HSE06+D3 predicts that C2HgN2Te2 [P2_1/c] has a min. optical phonon freq. at Γ (imag. as negative) of 17.47 cm-1.

r²SCAN+D3(BJ) gives WSSe [P-6m2] (under +1.2% shear between [1-100] and [0001]) a min. optical phonon freq. at Γ (imag. as negative) of 23.85 cm-1.

DFT-PBEsol predicts that MgCu4Sn [F-43m] has a min. optical phonon freq. at Γ (imag. as negative) of 74.14 cm-1.

DFT-r2SCAN predicts that SiGeN2O [P1] (under biaxial strain of +1.5% in the (001) plane, other dimensions fixed) has a min. optical phonon freq. at Γ (imag. as negative) of 151.6 cm-1.

DFT-r2SCAN gives Pb3Sn3S2Se4 [P-3m1] (uniaxially strained by +2.25% along [1-100], zero transverse strain) a min. optical phonon freq. at Γ (imag. as negative) of -64.56 cm-1.

DFT-PBEsol predicts that InGaSSe2 [Cc] (-1% biaxial strain in the (010) plane) has a min. optical phonon freq. at Γ (imag. as negative) of 46.20 cm-1.

DFT-r2SCAN gives Ag2HgSiTe4 [I-42m] a min. optical phonon freq. at Γ (imag. as negative) of 20.46 cm-1.

PET-MAD-S 1.6 (machine-learned potential) predicts that AlB2PAs2 [Imm2] has a min. optical phonon freq. at Γ (imag. as negative) of 149.3 cm-1, a direction-averaged lattice contribution to the thermal conductivity at 300 K of 101.4 W m⁻¹ K⁻¹ and a direction-averaged lattice contribution to the thermal conductivity at 300 K with every element isotopically pure of 102.3 W m⁻¹ K⁻¹.

HSEsol predicts that YCuTl5 [P4/mmm] (in the YCuIn5 lattice) has a min. optical phonon freq. at Γ (imag. as negative) of 50.73 cm-1.

As measured, unstrained BP (zinc-blende, F-43m) has an electronic permittivity of 8.2. As measured, unstrained BP (zincblende, F-43m) has a refractive index of 3.1 (300 K). DFT-PBEsol gives wurtzite BP ([0001] axis strained uniaxially by -3.6%) a min. optical phonon freq. at Γ (imag. as negative) of 195.3 cm-1, an average ε∞ of 9.262, a mean long-wavelength refractive index of 3.043 and a birefringence n∥ − n⊥ relative to the optic axis of 0.028.

PET-OMat-S (machine-learned potential) gives ZnAgSb [P4/nmm] a min. optical phonon freq. at Γ (imag. as negative) of 33.89 cm-1.

DFT-r2SCAN gives ordered In2Sb0.5P0.5Bi [I-4] (+2% (001) biaxial strain) a min. optical phonon freq. at Γ (imag. as negative) of 34.50 cm-1.

DFT-r2SCAN predicts that Y6Pd2LiZn3 [I4mm] (in the Y6Pd2LiAg3 lattice) has a min. optical phonon freq. at Γ (imag. as negative) of 47.33 cm-1.

DFT-r2SCAN predicts that ZrMoN [P4/nmm] (P = 8 GPa) has a min. optical phonon freq. at Γ (imag. as negative) of 140.6 cm-1.

DFT-PBEsol predicts that ZrHfNiSi3 [Amm2] (on the lattice of ZrTiNiSi3) has a min. optical phonon freq. at Γ (imag. as negative) of 130.8 cm-1.

DFT (LDA) predicts that TiRu2Sn [Fm-3m] (in the ZrRu2Sn lattice) has a min. optical phonon freq. at Γ (imag. as negative) of 167.8 cm-1.

DFT-PBEsol gives ordered Cd0.4Zn0.6S0.6Se0.4 [Imm2] (under biaxial strain of +3% in the (010) plane, other dimensions fixed) a min. optical phonon freq. at Γ (imag. as negative) of 45.58 cm-1.

DFT-PBEsol predicts that BaTi2O5 [C2] has a min. optical phonon freq. at Γ (imag. as negative) of 70.58 cm-1.

DFT-PBEsol predicts that Mn3PdC [Pm-3m] (remark: not the ground state) has a min. optical phonon freq. at Γ (imag. as negative) of 159.2 cm-1.

DFT-PBEsol predicts that Cs2RuO2Cl4 [I4/mmm] (remark: doubtful: two programs disagree under PBEsol) has a min. optical phonon freq. at Γ (imag. as negative) of -111.1 cm-1.

DFT-PBEsol predicts that HfSiSe4 [I4_1/amd] has a min. optical phonon freq. at Γ (imag. as negative) of -41.50 cm-1.

DFT-PBEsol predicts that Sr2AlTaO6 [C2/m] (remark: doubtful: the cell may not be fully relaxed) has a min. optical phonon freq. at Γ (imag. as negative) of -44.91 cm-1.

DFT-r2SCAN gives AlW4 [I4/m] a min. optical phonon freq. at Γ (imag. as negative) of 152.9 cm-1.

DFT-PBEsol gives Cu3S2Se [R3m] a min. optical phonon freq. at Γ (imag. as negative) of 55.47 cm-1.